{"formula": "ordered Sn0.4Si0.6O2", "sg": "C2, No. 5", "xc": "DFT (PBE)", "remark": "doubtful: it relaxed to a cell whose proportions differ from the given one's by over 8%", "conventional cell volume (30 atoms) [Å³]": 796.6, "volume per atom [Å³]": 26.55}
{"formula": "Au3Pd", "sg": "I4/mmm, No. 139", "xc": "PET-OMat-S (machine-learned potential)", "conventional cell volume (Z = 2) [Å³]": 137.6}
{"formula": "NiPd2RuGe2", "sg": "P-4m2, No. 115", "xc": "PET-MAD-S 1.6 (machine-learned potential)", "conventional cell volume (Z = 1) [Å³]": 86.52}
{"formula": "Ga3B3N4As2", "sg": "Amm2, No. 38", "xc": "r²SCAN+rVV10", "conventional cell volume (24 atoms) [Å³]": 336.7}
{"formula": "Cu3Zn", "sg": "P-6m2", "xc": "DFT (r2SCAN)", "conventional cell volume [Å³]": 47.80, "number of formula units Z": 1}
{"formula": "SnCdO2", "sg": "P4/mmm, No. 123", "xc": "DFT (PBEsol)", "conventional cell volume (4 atoms) [Å³]": 57.85}
{"formula": "AlAuHf", "sg": "P4_122, No. 91", "xc": "DFT (r2SCAN)", "conventional cell volume (Z = 4) [Å³]": 210.8}
{"formula": "Co2LuGe2", "sg": "I4/mmm, No. 139", "xc": "hybrid DFT (HSE06)", "conventional cell volume [Å³]": 150.1, "number of atoms in the cell": 10}
{"formula": "TiZr2HfSe8", "sg": "P-42m, No. 111", "xc": "WC", "conventional cell volume [Å³]": 274.1, "number of formula units Z": 1}
{"formula": "AgRhLa4", "sg": "F-43m, No. 216", "xc": "DFT (r2SCAN)", "conventional cell volume [Å³]": 2835, "number of formula units Z": 16, "volume per atom [Å³]": 29.53}
{"formula": "ordered Mg0.3Cd0.5Zn0.2S0.6Se0.4", "sg": "P1, No. 1", "xc": "DFT (r2SCAN)", "conventional cell volume [Å³]": 490.8, "number of atoms in the cell": 20}
{"formula": "AuCs2P", "sg": "Cmcm, No. 63", "xc": "hybrid DFT (HSE06)", "conventional cell volume [Å³]": 570.8, "number of atoms in the cell": 16}
{"formula": "L12 Co3Ta", "sg": "Pm-3m, No. 221", "xc": "DFT (PBEsol)", "conventional cell volume [Å³]": 46.25, "number of atoms in the cell": 4}
{"formula": "Hg2Cd2SeS3", "sg": "Cm, No. 8", "xc": "Stillinger-Weber (force field)", "conventional cell volume [Å³]": 411.1, "number of formula units Z": 2}
{"formula": "NiIrGeSi", "sg": "Pmm2", "xc": "DFT (PBE)", "conventional cell volume (Z = 1) [Å³]": 54.16}
{"formula": "AlPt3KSi", "sg": "P-6m2, No. 187", "xc": "DFT (PBE)", "conventional cell volume (6 atoms) [Å³]": 109.6}
{"formula": "CdHg3I2Br6", "sg": "Pmm2", "xc": "PBE+D3(BJ)", "conventional cell volume [Å³]": 422.1, "number of formula units Z": 1, "volume per atom [Å³]": 35.18}
{"formula": "AlFeBi2O6", "sg": "P4/mmm, No. 123", "xc": "DFT (PBE)", "conventional cell volume (10 atoms) [Å³]": 111.4}
{"formula": "In3CoSc3Ge2", "sg": "P-62m, No. 189", "xc": "DFT (PBEsol)", "conventional cell volume [Å³]": 168.6, "number of formula units Z": 1, "volume per atom [Å³]": 18.73}
{"formula": "CaNb2O6", "sg": "C2/m", "xc": "hybrid DFT (HSE06)", "conventional cell volume (Z = 2) [Å³]": 248.0, "volume per atom [Å³]": 13.78}
{"formula": "Ga6Ca", "sg": "P4/mmm, No. 123", "xc": "hybrid DFT (HSE06)", "conventional cell volume (Z = 1) [Å³]": 142.2}
{"formula": "ScLaB2S6", "sg": "R-3, No. 148", "xc": "MACE-MPA-0 (machine-learned potential)", "conventional cell volume (hexagonal axes) [Å³]": 660.0, "number of formula units Z": 3, "volume per atom [Å³]": 22.00}
{"formula": "Zr6C", "sg": "P-31m, No. 162", "xc": "SOGGA", "conventional cell volume [Å³]": 142.5, "number of formula units Z": 1}
{"formula": "AlGaCa2", "sg": "Cmcm, No. 63", "xc": "MS-B86bl", "conventional cell volume [Å³]": 412.2, "number of formula units Z": 4}